DFT results

1. Hf3Co2Ir [Cmmm]: r2SCAN Im ε_inter at ħω = 3 eV 17, Im ε_inter at ħω = 5 eV 12
2. Zr3As4 [I-43d]: PBEsol cell volume per atom 19 Å3/atom
3. K2NpI4Cl2 [C2/m]: r2SCAN+U closest Np–Cl contact distance 2.59 angstrom, closest Np–I contact distance 3.01 angstrom, closest K–Cl contact distance 3.19 angstrom
4. TlPaCl6 [C2/m]: r2SCAN+rVV10 calculated minimum direct band gap 2.63 eV, calculated fundamental gap including spin–orbit effects 2.44 eV
5. Sr2Al3Si [R-3m]: r2SCAN plasma energy 4.41 eV, Fermi-surface rms average of v_F 6.25 ×10⁵ m/s, figure of merit ρ_0λ 17.7 ×10⁻¹⁶ Ω m², ω_p,min 4.03 eV, maximum Drude plasma frequency 4.59 eV, ρ_0λ along the best axis 16.7 ×10⁻¹⁶ Ω m²
6. La5Mg2 [C2/m]: r2SCAN bulk modulus K 28 GPa
7. Ag(111) coating on NaCl(110) (rock salt structure): r2SCAN+rVV10 equilibrium interfacial distance d_0 2.85 angstrom
8. 2H-barium cobaltite: r2SCAN+U average spin moment m_s per Co site including the moments it induces 1 Bohr magnetons
9. TiPt2Al [Fm-3m], in the TiCu2Al lattice: r2SCAN (remark: without LO-TO splitting) maximum zone-center phonon frequency (no LO-TO splitting) 347 cm⁻¹
10. LiTi2(PO4)3 [R-3c], holes: r2SCAN + spin-orbit coupling thermopower at 600 K for a doping level of 1e+18 cm⁻³ 690 μV/K, thermopower at 600 K for a doping level of 1e+19 cm⁻³ 492 μV/K, thermopower at 600 K for a doping level of 1e+20 cm⁻³ 296 μV/K, thermopower at 600 K for a doping level of 1e+21 cm⁻³ 116 μV/K
11. monoclinic hafnium oxide, (V_O + Ba_Hf) complex: HSE06 acceptor ionization energy (0/-) 4.67 eV, (0/-) acceptor level below the conduction band 1.02 eV, (-/2-) double acceptor level above the valence band 5.15 eV, (-/2-) double acceptor level below the conduction band 0.53 eV, (2-/3-) triple acceptor level above the valence band 5.58 eV, (2-/3-) triple acceptor level below the conduction band 0.10 eV
12. Zr4Ta2In3N3 [C2/c]: r2SCAN cell volume per atom 17 Å3/atom
13. Pb2BiTaO6 [C2/m], -3% biaxial strain parallel to (100): PBEsol distance from Pb to its farthest first-shell neighbor 2.554 angstrom, perpendicular strain ε_⊥ along the (100) normal 2.570 %
14. CeCr2Si2C [P4/mmm]: r2SCAN d ln μ/d ln V of the magnetic moment μ 3.04, bulk modulus of elasticity 138 GPa
15. Rb2AgTaS4 [Fddd], electrons: HSE06 + spin-orbit coupling thermopower at 900 K for a doping level of 1e+18 cm⁻³ -781 μV/K, thermopower at 900 K for a doping level of 1e+19 cm⁻³ -583 μV/K, thermopower at 900 K for a doping level of 1e+20 cm⁻³ -384 μV/K, thermopower at 900 K for a doping level of 1e+21 cm⁻³ -184 μV/K
16. GeAsSe [Pnna], Cl_Se defect: HSE06 zero-phonon transition energy for hole capture by the q = 0 defect 1.58 eV, Franck–Condon shift for hole capture at charge 0 0.62 eV, mean phonon energy E_ph for capture of a hole by the 0 charge state 16 meV, lower bound on the Huang–Rhys factor S for hole capture in charge state 0 39.9, classical barrier ΔE_b for non-radiative hole capture in the 0 charge state 0.37 eV, luminescence peak if a centre of charge 0 captures a hole radiatively 0.96 eV
17. TmPt2 [Fd-3m]: PBE0 (remark: 4f moments left out) magnetic moment 0.1 μB per atom
18. CaSnN2 [R-3m], hole-type charge carriers: r2SCAN + spin-orbit coupling largest ratio of power factor to scattering time at 300 K 51 ×10¹⁰ W/(m K² s), largest ratio of power factor to scattering time at 600 K 110 ×10¹⁰ W/(m K² s), largest ratio of power factor to scattering time at 900 K 140 ×10¹⁰ W/(m K² s)
19. Ta6Mo(001) surface [I4/mmm], 11.5 Å thick layer: optPBE-vdW work function 4.1 eV
20. As2Cl4 [P-1]: HSE06 calculated band-gap energy 3.3 eV
21. hcp Ni [P63/mmc]: PBEsol magnetic moment 0.6 μB per atom [expt.: Ni (fcc, Fm-3m): saturation moment per atom = 0.6 μB]
22. Sc2Zr3Fe2 [C2/m]: r2SCAN Sc root mean square displacement (1D RMSD) at 298 K 0.094 angstrom, Zr root mean square displacement (1D RMSD) at 298 K 0.087 angstrom, Fe root mean square displacement (1D RMSD) at 298 K 0.096 angstrom
23. barium-I, NM calculation: r2SCAN D_calc 3.51 g cm⁻³ [expt.: Ba (Im-3m): density = 3.59 g/cm³]
24. orthorhombic germanium monosulfide, N_S defect: the study of a defect (r2SCAN+rVV10, along one configuration coordinate) defect emission linewidth (FWHM) at T = 300 K 0.26 eV, total Huang-Rhys (HR) factor of the defect centre 5.7
25. T′-phase praseodymium cuprate, evaluated at temperature T = 600 K: r2SCAN κ-weighted median phonon group velocity for transport along the least conductive direction 2.1 km s⁻¹, median τ_ph (heat carriers, lowest-κ direction) 3.2 ps
26. ordered Ba0.5Sr0.5RuO3 [P6_3/mmc]: PBEsol calculated band-gap energy 0.0 eV
27. Au2Ag8InSb [C2/m], P = 10 GPa: PBEsol cell volume per atom 16 Å3/atom
28. gadolinium pyrogermanate (Gd2Ge2O7) [P1]: r2SCAN calculated band gap of the nonpolar reference structure 4.42 eV
29. yttrium oxyfluoride (YOF) [Pnma]: r2SCAN gravimetric heat capacity at constant volume (298 K) 0.499 kJ/(kg K)
30. YAu3Ga3 [P2_1/m]: r2SCAN mean Bader charge on yttrium atoms 1.77 e, mean Bader charge on gold atoms -0.97 e, mean Bader charge on gallium atoms 0.38 e
31. α-Eu2GeS4: r2SCAN mean Bader charge on europium atoms 1.53 e, mean Bader charge on germanium atoms 1.38 e, mean Bader charge on sulfur atoms -1.11 e
32. YMg3Rh8 [R3m]: r2SCAN yttrium 4d density of states at the Fermi energy per eV per yttrium atom 0.17, rhodium 4d density of states at the Fermi energy per eV per rhodium atom 1.04